{"compound": "Nb6MnRu5", "space_group": "Immm", "method": "r²SCAN", "theoretical electronic band gap [eV]": 0.00}
{"compound": "LaY5As6", "space_group": "C2/m, no. 12", "method": "HSE06", "theoretical electronic band gap [eV]": 0.00}